* monoclinic Zr8CN2 (space group C2/m): r²SCAN average atomic basin volume of zirconium from Bader analysis 19.7 Å³, average atomic basin volume of carbon from Bader analysis 14.4 Å³, average atomic basin volume of nitrogen from Bader analysis 13.1 Å³
* Th6BCl15 (space group Im-3m): r2SCAN+rVV10 average atomic basin volume of thorium from Bader analysis 22.3 Å³, average atomic basin volume of boron from Bader analysis 20.4 Å³, average atomic basin volume of chlorine from Bader analysis 33.1 Å³
* orthorhombic Sc3HfZr2 (space group Pmmn): r²SCAN average atomic basin volume of scandium from Bader analysis 16.4 Å³, average atomic basin volume of hafnium from Bader analysis 35.0 Å³, average atomic basin volume of zirconium from Bader analysis 29.5 Å³
* BaSrMgZn (space group P4mm): r²SCAN average atomic basin volume of barium from Bader analysis 33.4 Å³, average atomic basin volume of strontium from Bader analysis 24.0 Å³, average atomic basin volume of magnesium from Bader analysis 44.1 Å³, average atomic basin volume of zinc from Bader analysis 38.8 Å³